CsSbO2 (space group C2/c, no. 15); r2SCAN meta-GGA; 5p orbital population per Cs atom (occupied states): 5.9; occupied Cs 5p band centre relative to the VBM: -7.95 eV; 5s orbital population per Sb atom (occupied states): 1.4; occupied Sb 5s band centre relative to the VBM: -6.66 eV; 5p orbital population per Sb atom (occupied states): 1.7; occupied Sb 5p band centre relative to the VBM: -3.27 eV
V3Mo2Cr4 (space group P-3m1, no. 164), P = 5 GPa; BEEF-vdW; near-Fermi-level density of states (DOS, window half-width ≈ 0.2 eV): 0.585 states/eV per atom